When FeCo (Fd-3m) is calculated with r2SCAN meta-GGA, the highest lattice vibrational frequency is 316 cm⁻¹, the phonon band center is 226 cm⁻¹, the Debye characteristic temperature from the first moment of the phonon spectrum is 433 K, the widest phononic band gap is 0 cm⁻¹, the E_ZPE is 42.0 meV atom⁻¹ and the mass-specific isochoric heat capacity at 298 K is 0.392 J g⁻¹ K⁻¹.
We ran r²SCAN+U on MgTaMoO6 (magnesium tantalum molybdenum oxide) (P42nm) and found that its highest lattice vibrational frequency is 866 cm⁻¹.
We ran r²SCAN+rVV10 on LaY2In3Te6 (lanthanum yttrium indium telluride) (C2/m) (remark: may be too low, without LO-TO splitting) and found that its highest lattice vibrational frequency is 181 cm⁻¹.
We ran r²SCAN+U on rock-salt nickel oxide and found that its highest lattice vibrational frequency is 577 cm⁻¹, its highest long-wavelength LO phonon frequency ωLO is 577 cm⁻¹, its phonon band center is 325 cm⁻¹, its Debye characteristic temperature from the first moment of the phonon spectrum is 624 K, its widest phononic band gap is 10 cm⁻¹ and its E_ZPE is 60.5 meV atom⁻¹. In the lab, it shows a zone-centre LO phonon of 560 cm⁻¹ (298 K, black NiO, infrared) and a Debye temperature of 579 K (298 K, from elastic constants, sound velocities).
When gadolinium oxybromide (P4/nmm) is calculated with r²SCAN+rVV10, the highest lattice vibrational frequency is 597 cm⁻¹, the highest long-wavelength LO phonon frequency ωLO is 565 cm⁻¹, the phonon band center is 225 cm⁻¹, the Debye characteristic temperature from the first moment of the phonon spectrum is 431 K, the widest phononic band gap is 128 cm⁻¹ and the E_ZPE is 41.8 meV atom⁻¹.
We ran r²SCAN+rVV10 on Ba2ScAlS5 (barium scandium aluminum sulfide) (Cmc21) and found that its highest lattice vibrational frequency is 509 cm⁻¹, its highest long-wavelength LO phonon frequency ωLO is 509 cm⁻¹, its phonon band center is 205 cm⁻¹, its Debye characteristic temperature from the first moment of the phonon spectrum is 393 K, its widest phononic band gap is 33 cm⁻¹ and its E_ZPE is 38.1 meV atom⁻¹.
When SnHgAg2Se2S2 (C2) is calculated with r²SCAN+rVV10 (remark: may be too low, without LO-TO splitting), the highest lattice vibrational frequency is 339 cm⁻¹.
When V2SiO4 (Fd-3m) is calculated with r²SCAN+U, the highest lattice vibrational frequency is 944 cm⁻¹, the highest long-wavelength LO phonon frequency ωLO is 933 cm⁻¹, the phonon band center is 450 cm⁻¹, the Debye characteristic temperature from the first moment of the phonon spectrum is 863 K, the widest phononic band gap is 226 cm⁻¹ and the E_ZPE is 83.7 meV atom⁻¹.